compound	space group	functional	result
P₂S₇	P2₁/c, no. 14	r²SCAN+rVV10	mean phonon frequency (P) 397 cm-1; mean phonon frequency (S) 245 cm-1
CuWO₃F₂	P2₁/m, no. 11	r2SCAN	mean phonon frequency (Cu) 210 cm-1; mean phonon frequency (W) 209 cm-1; mean phonon frequency (O) 484 cm-1; mean phonon frequency (F) 303 cm-1
AgScTe2	P-3m1	r²SCAN+rVV10	mean phonon frequency (Ag) 60 cm-1; mean phonon frequency (Sc) 172 cm-1; mean phonon frequency (Te) 103 cm-1
CaGeSe₂	Pmn2₁, no. 31	r²SCAN+rVV10	mean phonon frequency (Ca) 182 cm-1; mean phonon frequency (Ge) 105 cm-1; mean phonon frequency (Se) 122 cm-1
YIrSn	Pnma, no. 62	r2SCAN	mean phonon frequency (Y) 133 cm-1; mean phonon frequency (Ir) 100 cm-1; mean phonon frequency (Sn) 142 cm-1
λ-LaBO₃	-	r2SCAN	mean phonon frequency (La) 133 cm-1; mean phonon frequency (B) 908 cm-1; mean phonon frequency (O) 461 cm-1
CuAuS₄	P2/c, no. 13	r2SCAN	mean phonon frequency (Cu) 120 cm-1; mean phonon frequency (Au) 107 cm-1; mean phonon frequency (S) 267 cm-1
wurtzite BeO	P6₃mc, no. 186	r2SCAN	mean phonon frequency (Be) 692 cm-1; mean phonon frequency (O) 569 cm-1
Ca₂MgSb₂	Cmc2₁, no. 36	r²SCAN+rVV10	mean phonon frequency (Ca) 152 cm-1; mean phonon frequency (Mg) 227 cm-1; mean phonon frequency (Sb) 101 cm-1
ScAu3	Pmmn	r2SCAN	mean phonon frequency (Sc) 193 cm-1; mean phonon frequency (Au) 84 cm-1
AuI	P4₂/ncm, no. 138	r²SCAN+rVV10	mean phonon frequency (Au) 68 cm-1; mean phonon frequency (I) 93 cm-1
AuCrF₆	R3̄, no. 148	r²SCAN+U	mean phonon frequency (Au) 131 cm-1; mean phonon frequency (Cr) 335 cm-1; mean phonon frequency (F) 301 cm-1